{"formula": "Cu4ScY3", "sg": "P4/mmm", "xc": "r²SCAN", "remark": "metallic, and in good metals electrons carry most of the heat", "bulk over shear modulus": 2.04, "longitudinal sound speed [km/s]": 4.69, "transverse sound speed [km/s]": 2.55, "mean sound speed [km/s]": 2.85, "Debye temperature [K]": 313, "minimum lattice thermal conductivity [W/(m K)]": 0.74}
{"formula": "Pr2NiZrO6", "sg": "P21/c", "xc": "r²SCAN+U", "bulk over shear modulus": 2.30, "longitudinal sound speed [km/s]": 6.22, "transverse sound speed [km/s]": 3.26, "mean sound speed [km/s]": 3.65, "Debye temperature [K]": 462, "minimum lattice thermal conductivity [W/(m K)]": 1.3}
{"formula": "Mg5Te4S", "sg": "I-4m2", "xc": "r²SCAN+rVV10", "bulk over shear modulus": 2.99, "longitudinal sound speed [km/s]": 4.11, "transverse sound speed [km/s]": 1.98, "mean sound speed [km/s]": 2.22, "Debye temperature [K]": 211, "minimum lattice thermal conductivity [W/(m K)]": 0.46}
{"formula": "Pt2Ba3", "sg": "R-3m", "xc": "r²SCAN+rVV10", "remark": "metallic, and in good metals electrons carry most of the heat", "bulk over shear modulus": 3.30, "longitudinal sound speed [km/s]": 2.04, "transverse sound speed [km/s]": 0.95, "mean sound speed [km/s]": 1.06, "Debye temperature [K]": 93, "minimum lattice thermal conductivity [W/(m K)]": 0.19}
{"formula": "AlPt2Mg3", "sg": "Fd-3m", "xc": "r²SCAN", "remark": "metallic, and in good metals electrons carry most of the heat", "bulk over shear modulus": 2.00, "longitudinal sound speed [km/s]": 4.79, "transverse sound speed [km/s]": 2.63, "mean sound speed [km/s]": 2.93, "Debye temperature [K]": 338, "minimum lattice thermal conductivity [W/(m K)]": 0.84}
{"formula": "SnPb7Te8", "sg": "Fm-3m", "xc": "r²SCAN+rVV10", "bulk over shear modulus": 1.61, "longitudinal sound speed [km/s]": 3.22, "transverse sound speed [km/s]": 1.88, "mean sound speed [km/s]": 2.08, "Debye temperature [K]": 192, "minimum lattice thermal conductivity [W/(m K)]": 0.37}
{"formula": "Cr4Cu3S8", "sg": "R3m", "xc": "r²SCAN", "remark": "metallic, and in good metals electrons carry most of the heat", "bulk over shear modulus": 2.26, "longitudinal sound speed [km/s]": 5.67, "transverse sound speed [km/s]": 2.99, "mean sound speed [km/s]": 3.34, "Debye temperature [K]": 387, "minimum lattice thermal conductivity [W/(m K)]": 0.98}
{"formula": "UCdO4", "sg": "Cmmm", "xc": "r²SCAN", "bulk over shear modulus": 3.00, "longitudinal sound speed [km/s]": 4.89, "transverse sound speed [km/s]": 2.35, "mean sound speed [km/s]": 2.64, "Debye temperature [K]": 324, "minimum lattice thermal conductivity [W/(m K)]": 0.91}
{"formula": "Hf3AuIn2", "sg": "P4/mmm", "xc": "r²SCAN", "remark": "metallic, and in good metals electrons carry most of the heat", "bulk over shear modulus": 2.01, "longitudinal sound speed [km/s]": 3.90, "transverse sound speed [km/s]": 2.13, "mean sound speed [km/s]": 2.38, "Debye temperature [K]": 259, "minimum lattice thermal conductivity [W/(m K)]": 0.61}
{"formula": "Mo2Eu2O7", "sg": "R-3m", "xc": "r²SCAN+U", "remark": "metallic, and in good metals electrons carry most of the heat", "bulk over shear modulus": 2.05, "longitudinal sound speed [km/s]": 6.47, "transverse sound speed [km/s]": 3.52, "mean sound speed [km/s]": 3.92, "Debye temperature [K]": 498, "minimum lattice thermal conductivity [W/(m K)]": 1.4}
{"formula": "Mn4Ir2GaSi", "sg": "P-4m2", "xc": "r²SCAN", "remark": "metallic, and in good metals electrons carry most of the heat", "bulk over shear modulus": 1.97, "longitudinal sound speed [km/s]": 5.06, "transverse sound speed [km/s]": 2.78, "mean sound speed [km/s]": 3.10, "Debye temperature [K]": 389, "minimum lattice thermal conductivity [W/(m K)]": 1.0}
{"formula": "C3H5NO2SZn", "sg": "P2_12_12_1", "xc": "r²SCAN+rVV10", "bulk over shear modulus": 1.50, "longitudinal sound speed [km/s]": 4.26, "transverse sound speed [km/s]": 2.53, "mean sound speed [km/s]": 2.80, "Debye temperature [K]": 397, "minimum lattice thermal conductivity [W/(m K)]": 1.2}
{"formula": "Sc4La2Ge3O2", "sg": "I4/mmm", "xc": "r²SCAN", "remark": "metallic, and in good metals electrons carry most of the heat", "bulk over shear modulus": 1.47, "longitudinal sound speed [km/s]": 5.69, "transverse sound speed [km/s]": 3.40, "mean sound speed [km/s]": 3.76, "Debye temperature [K]": 412, "minimum lattice thermal conductivity [W/(m K)]": 0.94}
{"formula": "FeRhPdCu", "sg": "F-43m", "xc": "r²SCAN", "remark": "metallic, and in good metals electrons carry most of the heat", "bulk over shear modulus": 2.84, "longitudinal sound speed [km/s]": 5.32, "transverse sound speed [km/s]": 2.60, "mean sound speed [km/s]": 2.92, "Debye temperature [K]": 368, "minimum lattice thermal conductivity [W/(m K)]": 1.0}
{"formula": "Na2HTeSO5F3", "sg": "P2_1/c", "xc": "r²SCAN", "bulk over shear modulus": 2.24, "longitudinal sound speed [km/s]": 3.96, "transverse sound speed [km/s]": 2.09, "mean sound speed [km/s]": 2.34, "Debye temperature [K]": 300, "minimum lattice thermal conductivity [W/(m K)]": 0.84}
{"formula": "InYLa2", "sg": "P4/mmm", "xc": "r²SCAN", "remark": "metallic, and in good metals electrons carry most of the heat", "bulk over shear modulus": 1.45, "longitudinal sound speed [km/s]": 3.56, "transverse sound speed [km/s]": 2.13, "mean sound speed [km/s]": 2.36, "Debye temperature [K]": 223, "minimum lattice thermal conductivity [W/(m K)]": 0.44}
{"formula": "Al2Ga3P3S3", "sg": "Pmm2", "xc": "r²SCAN", "bulk over shear modulus": 1.68, "longitudinal sound speed [km/s]": 5.76, "transverse sound speed [km/s]": 3.32, "mean sound speed [km/s]": 3.68, "Debye temperature [K]": 396, "minimum lattice thermal conductivity [W/(m K)]": 0.90}
{"formula": "Ti8C3ON4", "sg": "R-3m", "xc": "r²SCAN", "remark": "metallic, and in good metals electrons carry most of the heat", "bulk over shear modulus": 1.40, "longitudinal sound speed [km/s]": 10.1, "transverse sound speed [km/s]": 6.13, "mean sound speed [km/s]": 6.77, "Debye temperature [K]": 944, "minimum lattice thermal conductivity [W/(m K)]": 2.7}
{"formula": "Sr4PtZn3", "sg": "Pmm2", "xc": "r²SCAN", "remark": "metallic, and in good metals electrons carry most of the heat", "bulk over shear modulus": 2.15, "longitudinal sound speed [km/s]": 3.12, "transverse sound speed [km/s]": 1.67, "mean sound speed [km/s]": 1.86, "Debye temperature [K]": 179, "minimum lattice thermal conductivity [W/(m K)]": 0.37}
{"formula": "C2H8Cl6CuNZr", "sg": "P2_1/c", "xc": "r²SCAN+rVV10", "bulk over shear modulus": 2.20, "longitudinal sound speed [km/s]": 3.31, "transverse sound speed [km/s]": 1.76, "mean sound speed [km/s]": 1.97, "Debye temperature [K]": 239, "minimum lattice thermal conductivity [W/(m K)]": 0.63}
{"formula": "beta-U3O8", "xc": "r²SCAN+U", "bulk over shear modulus": 2.61, "longitudinal sound speed [km/s]": 5.32, "transverse sound speed [km/s]": 2.68, "mean sound speed [km/s]": 3.00, "Debye temperature [K]": 359, "minimum lattice thermal conductivity [W/(m K)]": 0.96}
{"formula": "Cm6TeO12", "sg": "R-3", "xc": "r²SCAN", "bulk over shear modulus": 2.25, "longitudinal sound speed [km/s]": 4.58, "transverse sound speed [km/s]": 2.42, "mean sound speed [km/s]": 2.70, "Debye temperature [K]": 327, "minimum lattice thermal conductivity [W/(m K)]": 0.86}
{"formula": "MoCs2O2S2", "sg": "P2_1/c", "xc": "r²SCAN+rVV10", "bulk over shear modulus": 1.94, "longitudinal sound speed [km/s]": 2.81, "transverse sound speed [km/s]": 1.56, "mean sound speed [km/s]": 1.73, "Debye temperature [K]": 170, "minimum lattice thermal conductivity [W/(m K)]": 0.36}
{"formula": "Ta3LaO9", "sg": "C2/m", "xc": "r²SCAN", "bulk over shear modulus": 2.38, "longitudinal sound speed [km/s]": 6.78, "transverse sound speed [km/s]": 3.52, "mean sound speed [km/s]": 3.94, "Debye temperature [K]": 486, "minimum lattice thermal conductivity [W/(m K)]": 1.3}